Calculated properties

At the r2SCAN level, tetragonal Zn$_3$P$_2$ (+2.4% uniaxial strain along [001], other dimensions held) shows a mean nearest-neighbor separation of 2.353 angstrom, a d$_{min}$(P–first shell) of 2.324 angstrom and a longest center-to-vertex distance in the P coordination polyhedron of 2.628 angstrom. At the r2SCAN level, the (11-20) surface of MgLaAu2Zn2 (space group P-3m1) (6.7 Å film) shows a mean nearest-neighbor separation of 2.721 angstrom, a film thickness t from the outermost nuclear positions of 4.714 angstrom and a shortest nearest-neighbor distance of 2.547 angstrom.